Computed values

HfPt5Ge (space group P4/mmm)
functional: r²SCAN
ΔEf: -0.90 eV/atom

orthorhombic Al2Mn5B2 (space group Cmce, orthorhombic)
functional: r²SCAN
ΔEf: -0.25 eV/atom

Ruddlesden-Popper Zr2Ba3S7 (space group P4_2/mnm, tetragonal)
functional: r²SCAN+rVV10
ΔEf: -2.21 eV/atom

NbRu3 (space group I4/mmm)
functional: RPA@r²SCAN
ΔEf: -0.08 eV/atom

monoclinic GaEu (space group C2/m, monoclinic)
functional: r²SCAN
ΔEf: -0.55 eV/atom

monoclinic Zn3Be3TeSe5 (space group Cm, monoclinic)
functional: HSE
ΔEf: -0.77 eV/atom

monoclinic Al2TaZr3C2 (space group Cm, monoclinic)
functional: r²SCAN
ΔEf: -0.75 eV/atom

AlTaO4 (space group C2/m)
functional: r²SCAN
ΔEf: -3.21 eV/atom

Pd12Au3Zn (space group P4/mmm)
functional: r²SCAN
ΔEf: -0.13 eV/atom

trigonal In2Zn3S6 (space group P3m1, trigonal)
functional: vdW-DF3-opt2
ΔEf: -0.68 eV/atom

LuCd2SbO6 (space group R3)
functional: r²SCAN
ΔEf: -2.08 eV/atom

monoclinic ZnBiAg2F8 (space group P2/m, monoclinic)
functional: r²SCAN
ΔEf: -1.97 eV/atom

monoclinic TlRbSe (space group P2_1/m, monoclinic)
functional: r²SCAN+rVV10
ΔEf: -0.87 eV/atom

tetragonal Pt2RhSc (space group P4/mmm, tetragonal)
functional: RPA@r²SCAN
ΔEf: -0.95 eV/atom

trigonal Cu2Mn6MgBa3As6Te2 (space group P3m1, trigonal)
functional: r²SCAN
ΔEf: -0.77 eV/atom

Sn3As2Te6 (space group R-3m)
functional: r²SCAN+rVV10
ΔEf: -0.13 eV/atom

tetragonal AuBGeO4 (space group I-4, tetragonal)
functional: r²SCAN
ΔEf: -1.47 eV/atom

monoclinic GaZn2Rh (space group P2_1/m, monoclinic)
functional: GGA-PBEsol
ΔEf: -0.37 eV/atom

Ag3Te2 (space group P4mm)
functional: optB88-vdW
ΔEf: -0.04 eV/atom

NaCmSe2 (space group R-3m)
functional: r²SCAN+rVV10
ΔEf: -1.88 eV/atom

rhombohedral Al3Ga2NP4 (space group R3m, rhombohedral)
functional: HSE
remark: doubtful: it includes the strain energy of another functional's geometry
ΔEf: -0.58 eV/atom

trigonal BeCaSbH (space group P3m1, trigonal)
functional: GGA-PBEsol
ΔEf: -0.60 eV/atom

LiIr2CuO6 (space group R3)
functional: LAK
remark: doubtful: it includes the strain energy of another functional's geometry
ΔEf: -1.08 eV/atom

B3 BeS
functional: revPBE
ΔEf: -1.01 eV/atom
expt.: formation enthalpy = -1.21 eV/atom (298 K)

C5H8NO4Tl (space group P21)
functional: r²SCAN+rVV10
ΔEf: -0.61 eV/atom

Ba3Sc2HfO8 (space group P4/mmm)
functional: r²SCAN
ΔEf: -3.49 eV/atom

tetragonal GaCrMn2 (space group P4/mmm, tetragonal)
functional: r²SCAN
ΔEf: -0.12 eV/atom

Zr2SnPt (space group Amm2), 1 + 1 superlattice
functional: GGA-PBEsol
ΔEf: -0.73 eV/atom

monoclinic ordered CaTe0.25Se0.75 (space group P2/c, monoclinic)
functional: r²SCAN+rVV10
ΔEf: -2.21 eV/atom

monoclinic CuAg2Co3 (space group C2/m, monoclinic)
functional: SevenNet-0 (machine-learned potential)
remark: doubtful: it relaxed to a cell whose proportions differ from the given one's by over 8%
ΔEf: 0.21 eV/atom

orthorhombic CrC6O6 (space group Pnma, orthorhombic)
functional: GGA-PBE
ΔEf: -0.78 eV/atom

tetragonal Ga5P2As2Sb (space group I-4m2, tetragonal)
functional: GGA-PBEsol
ΔEf: -0.28 eV/atom